According to r2SCAN, intermetallic VRh [Cmmm] has an electric field gradient V$_{zz}$ at Rh of 2.97 ×10²¹ V/m² and a η$_{Q}$(Rh) of 0.14.

According to r2SCAN, intermetallic Cu$_{3}$Al [P4/mmm] has a nearest-neighbour bond length d(Cu–Al) of 2.57 Å and a first-neighbor distance r(Cu–Cu) of 2.57 Å.

At the r²SCAN with HSE06 band edges level, a copper antisite on the silicon site in Tb3CuSiSe7 [P63, no. 173] shows a zero-phonon transition energy for hole capture by the q = -3 defect of 1.34 eV.

At the r²SCAN+rVV10 level, Rb2MgThSe4 [P2/m] shows a formation enthalpy of -1.7 eV/atom.

According to HSE06 with spin–orbit coupling, the Al$_{0.0625}$Ga$_{0.9375}$As$_{0.5625}$Sb$_{0.4375}$/aluminum arsenide heterojunction on GaAs(001) has an E$_{c}$(second layer) - E$_{c}$(first layer) of -0.125 eV, an E$_{v}$(first layer) - E$_{v}$(second layer) of 1.17 eV, a computed bandgap of the first layer of 0.927 eV and a computed bandgap of the second layer of 1.97 eV.

According to r2SCAN, intermetallic Ti$_{2}$NbBi [P4/mmm] has an ε$_{2}$^inter(3 eV) of 19 and an ε$_{2}$^inter(5 eV) of 11.

At the r2SCAN level, the calcium cobalt silicide CaCo$_{2}$Si$_{2}$ [I4/mmm] shows an average Bader volume of Ca of 12.3 Å3, an average Bader volume of Co of 14.4 Å3 and an average Bader volume of Si of 16.4 Å3.

According to r2SCAN, ordered Ba$_{2.5}$Sr$_{0.5}$Pt$_{2}$ [C2/m] has a n(Ba 5p) per atom summed over filled states of 6.0, an E$_{F}$-referenced center of mass of the occupied Ba 5p partial DOS of -13.96 eV, a n(Pt 5d) per atom summed over filled states of 9.6 and an E$_{F}$-referenced center of mass of the occupied Pt 5d partial DOS of -2.65 eV.

According to PBEsol, intermetallic TiTa$_{2}$Nb$_{3}$ [P4/mmm] has a lowest zone-center optical phonon frequency (negative if imaginary) of 52.53 cm⁻¹.

According to r²SCAN+rVV10 with HSE06 band edges, orthorhombic copper diselenide (010) on top of hexagonal lithium niobite (0001) (remark: this method failed a lab check: a barrier's change between two metals on one substrate) has an n-type SBH of 2.22 eV and a p-type SBH of 0.136 eV.

At the optB88-vdW level, intermetallic Ti$_{5}$Cr [P$\bar{6}$2m] shows a magnetization M of 0.4 Bohr magnetons per atom.

According to r2SCAN, Sn$_{3}$PtPdRhLa$_{3}$ [P$\bar{6}$] has a real permittivity ε′ at 633 nm of 3.2 and an imaginary part of the dielectric function at 633 nm of 21.

At the r²SCAN+rVV10 level, Sr$_{5}$Ge$_{2}$Bi$_{2}$ [Cmce] shows a formation enthalpy of -0.9 eV/atom.

At the r2SCAN level, the lithium silver magnesium fluoride Li$_{2}$Ag$_{2}$MgF$_{6}$ [C2/m] shows a formation enthalpy of -2.6 eV/atom.

At the r2SCAN level, intermetallic Ca$_{3}$Ir$_{4}$Sn$_{4}$ [I$\bar{4}$3m] shows a real permittivity ε′ at 633 nm of 4.8 and an imaginary part of the dielectric function at 633 nm of 11.

According to r²SCAN+rVV10, intermetallic BaSrNiIr [R3m] has an elastic stiffness constant C$_{11}$ of 89.8 GPa, an elastic stiffness constant C$_{12}$ of 38.0 GPa, an elastic stiffness constant C$_{13}$ of 5.7 GPa, an elastic stiffness constant C$_{33}$ of 25.1 GPa, an elastic stiffness constant C$_{44}$ of 1.4 GPa and an elastic stiffness constant C$_{14}$ of 0.7 GPa.

At the r²SCAN+rVV10 level, Cs2Lu7CCl18 [R-3] shows a nearest-neighbour bond length d(Lu–C) of 2.47 Å, a nearest-neighbour bond length d(Lu–Cl) of 2.57 Å and a nearest-neighbour bond length d(Cs–Cl) of 3.62 Å.

At the r2SCAN level, the yttrium platinum sulfide Y$_{4}$PtS$_{2}$ [Cmcm] shows a rigidity modulus of 44.5 GPa, a modulus of elasticity of 113 GPa, a Poisson ratio (ν) of 0.27, a D$_{calc}$ of 6.12 g/cc, a B of 82.1 GPa and a universal anisotropic index of 0.27.

At the r2SCAN level, the (011) surface of Ta4Mn3Fe [Pmmm] (ending in TaFe over TaMn) shows a vacuum work function of 4.1 eV.

According to LDA, the yttrium thallium selenide YTlSe$_{3}$ [R3m] (remark: doubtful: it includes the strain energy of another functional's geometry) has a formation enthalpy of -1.0 eV/atom.

At the PBEsol level, the silver bismuth fluoride Ag$_{5}$BiF$_{8}$ [C2/m] shows a D$_{calc}$ of 6.640 g/cc, a ⟨d$_{NN}$⟩ of 2.299 Å, a lattice constant a of 9.675 Å, a b of 7.528 Å, a c lattice constant of 7.235 Å and an angle β between the conventional lattice vectors a and c of 121.3 deg.

At the r²SCAN+rVV10 level, C7H3AgN2O6 [P2_1/c, #14] shows an average QTAIM charge of Ag of 0.73 e, an average QTAIM charge of C of 0.34 e, an average QTAIM charge of O of -0.73 e, an average QTAIM charge of N of 0.38 e and an average QTAIM charge of H of 0.17 e.

According to r²SCAN+rVV10, Hg4Br [C2/m] has an ε$_{2}$^inter(3 eV) of 14 and an ε$_{2}$^inter(5 eV) of 4.8.

At the r2SCAN level, Ta8W7Au6 [C2/m] shows a D$_{calc}$ of 18.23 g/cc, a formation energy ΔE$_{cp}$ relative to the most competing phases of 78 meV per atom, an E$_{coh}$ per atom of 6.70 eV/atom and a N(E$_{F}$) of 0.48 per eV per atom.